First-principles data

With r2SCAN+rVV10, we obtain for R-3m CuInO2(01-12) covered by P42/mnm TiO2(110) a shortest distance across of 2.02 Å.

Calculations on Cmc21 Si2N2O(110) covered by Fm-3m Pb(110) with r2SCAN+rVV10 yield a shortest distance across of 2.32 Å and an interface dipole of -1.55 eV.

Calculations on P-6m2 InSe(0001) covered by Fddd TiSi2(001) with r2SCAN+rVV10 yield a shortest distance across of 2.79 Å and an interface dipole of -0.625 eV.

Calculations on Fm-3m NaBr(110) covered by R-3m PtTe(0001) with r2SCAN+rVV10 yield a shortest distance across of 3.36 Å and an interface dipole of 0.0413 eV.

Calculations on P21/m V2O5(001) covered by R-3m PdCoO2(0001) with r2SCAN+rVV10 yield a shortest distance across of 1.93 Å and an interface dipole of -2.46 eV.

Calculations on I4/mmm Ba4As2O(101) covered by P42/mnm MoO2(100) with r2SCAN+rVV10 yield a shortest distance across of 2.60 Å and an interface dipole of 3.76 eV.

With r2SCAN+rVV10, we obtain for R-3m GeSb2Te4(0001) covered by P4/mmm FeNi(101) a shortest distance across of 2.58 Å.

With r2SCAN+rVV10, we obtain for Fm-3m K2Te(111) covered by P213 PtAl(100) a shortest distance across of 2.87 Å and an interface dipole of 2.83 eV.

Calculations on P42/mnm RuIn3(001) covered by Cmcm TiSi2(010) with r2SCAN+rVV10 yield a shortest distance across of 2.42 Å and an interface dipole of 0.342 eV.

With r2SCAN+rVV10, we obtain for P-4m2 CdZnTe2(100) [zincblende (110)] covered by Pm-3m ErMg(110) a shortest distance across of 2.74 Å and an interface dipole of -0.26 eV.

With r2SCAN+rVV10, we obtain for Cmcm BaPd(010) on Aea2 Si2CN4(100) a shortest distance across of 2.42 Å and an interface dipole of -2.79 eV.

With r2SCAN+rVV10, we obtain for Pca21 HfO2(110) covered by Pm-3m CoGa(110) a shortest distance across of 1.93 Å and an interface dipole of 1.33 eV.

Calculations on P4/nmm CaHBr(001) covered by P63/mmc Co(10-10) with r2SCAN+rVV10 yield a shortest distance across of 2.60 Å and an interface dipole of 1.18 eV.

Calculations on Fd-3m C(110) covered by Im-3m Nb(110) with r2SCAN+rVV10 yield a shortest distance across of 2.06 Å.

With r2SCAN+rVV10, we obtain for P-43m Cu3TaSe4(110) on R3c BiFeO3(11-20) a shortest distance across of 1.91 Å and an interface dipole of -0.56 eV.

Calculations on P4mm BaTiO3(100) covered by P-43m Cu3NbSe4(100) with r2SCAN+rVV10 yield a shortest distance across of 1.82 Å and an interface dipole of 1.19 eV.

Calculations on 4H SiC(11-20) covered by P4/nmm ZrS(001) with r2SCAN+rVV10 yield a shortest distance across of 2.26 Å and an interface dipole of -1.15 eV.

With r2SCAN+rVV10, we obtain for I4/mmm SnF4(001) covered by Fm-3m Co2FeAl(100) a shortest distance across of 1.79 Å and an interface dipole of -3.00 eV.

Calculations on P63mc ZnS(0001)A covered by Fm-3m Al(111) with r2SCAN+rVV10 yield a shortest distance across of 2.28 Å and an interface dipole of -0.809 eV.

Calculations on Pm-3m TmIn3(100) on P21/c HfO2(11-1) with r2SCAN+rVV10 yield a shortest distance across of 2.09 Å and an interface dipole of 0.0471 eV.

With r2SCAN+rVV10, we obtain for I4/mcm Ta2Si(211) on F-43m InSb(110) a shortest distance across of 2.70 Å and an interface dipole of 0.26 eV.

With r2SCAN+rVV10, we obtain for Fm-3m MgO(100) covered by R-3c Ti2O3(11-20) a shortest distance across of 1.99 Å and an interface dipole of 1.81 eV.

Calculations on Pnnm FeP2(101) covered by Fd-3m MgAl2O4(100) with r2SCAN+rVV10 yield a shortest distance across of 1.97 Å.

Calculations on Fm-3m Rh(111) on Imma SiB3(110) with r2SCAN+rVV10 yield a shortest distance across of 2.04 Å and an interface dipole of 1.07 eV.